Within a learned potential, on slabs that it relaxed and DFT didn't, tetragonal Rh2WO6 (I4/m, #87) is found to have an average surface energy of the equilibrium crystal shape from slabs relaxed with a machine-learned potential rather than DFT of 1.11 J/m^2, a surface area share of the dominant form in the equilibrium morphology (slabs relaxed by ML potential, not DFT) of 37 %, a Wulff shape flatness (MLIP-relaxed slabs, no DFT relaxation) of 1, a Wulff shape elongation (MLIP-relaxed slabs, no DFT relaxation) of 1.6 and a sphericity Ψ of the Wulff construction from slabs optimized with a machine-learned interatomic potential and not with DFT of 0.92. Within a learned potential, on slabs that it relaxed and DFT didn't, CrSb2O6 (C2/c) is found to have an average surface energy of the equilibrium crystal shape from slabs relaxed with a machine-learned potential rather than DFT of 1.40 J/m^2, a surface area share of the dominant form in the equilibrium morphology (slabs relaxed by ML potential, not DFT) of 34 %, a Wulff shape flatness (MLIP-relaxed slabs, no DFT relaxation) of 1.45, a Wulff shape elongation (MLIP-relaxed slabs, no DFT relaxation) of 1.12 and a sphericity Ψ of the Wulff construction from slabs optimized with a machine-learned interatomic potential and not with DFT of 0.90.